Simulation summary

r2SCAN gives Ir-193 Mossbauer data on sodium iridium hydride Na2IrH5 [Pnma, No. 62] an iridium isomer shift referenced to metallic iridium of 0.06 mm/s. r2SCAN gives the 193Ir Mössbauer spectrum of Mg3IrPd2Sn3 [P-62m] an iridium isomer shift referenced to metallic iridium of -0.31 mm/s. r2SCAN gives Ir-193 Mossbauer data on Sr-Ir-Al compound SrIrAl11 [C2/m, No. 12] an iridium isomer shift referenced to metallic iridium of 0.25 mm/s. r²SCAN+rVV10 predicts that Ir-193 Mossbauer data on yttrium iridium selenide Y7IrSe5 [Cmc2_1, No. 36] has an iridium isomer shift referenced to metallic iridium of 2.25 mm/s. r2SCAN gives Ir-193 Mossbauer data on Mg-Ir-Ga compound Mg2IrGa3 [R-3m, No. 166] an iridium isomer shift referenced to metallic iridium of -0.89 mm/s. r2SCAN gives Ir-193 Mossbauer data on potassium iridium oxide K4IrO5 [I4, No. 79] an iridium isomer shift referenced to metallic iridium of 0.89 mm/s. r2SCAN predicts that Ir-193 Mossbauer data on Sc-Ru-Ir compound Sc2Ru3Ir [P6_3/mmc, No. 194] has an iridium isomer shift referenced to metallic iridium of 1.33 mm/s. r2SCAN gives Ir-193 Mossbauer data on cobalt iridium oxide Co2IrO6 [P4_2/mnm, No. 136] an iridium isomer shift referenced to metallic iridium of 0.43 mm/s. r2SCAN gives Ir-193 Mossbauer data on V-Rh-Ir-Pt compound VRhIrPt [Pmmm, No. 47] an iridium isomer shift referenced to metallic iridium of 0.62 mm/s. r2SCAN predicts that Ir-193 Mossbauer data on V-Ni-Ru-Ir compound VNiRuIr [Pmmm, No. 47] has an iridium isomer shift referenced to metallic iridium of 1.38 mm/s. r2SCAN gives Ir-193 Mossbauer data on Ca-Ir-Ga compound Ca2IrGa6 [C2/m, No. 12] an iridium isomer shift referenced to metallic iridium of -0.34 mm/s. r2SCAN gives Ir-193 Mossbauer data on Y-Ir-Pd compound Y4IrPd2 [R-3m, No. 166] an iridium isomer shift referenced to metallic iridium of 2.01 mm/s. r2SCAN gives Ir-193 Mossbauer data on nickel iridium silicide Ni3IrSi2 [Pmc2_1, No. 26] an iridium isomer shift referenced to metallic iridium of -0.94 mm/s. r2SCAN predicts that Ir-193 Mossbauer data on molybdenum iridium platinum boride Mo2Ir2PtB5 [Imm2, No. 44] has an iridium isomer shift referenced to metallic iridium of -0.05 mm/s.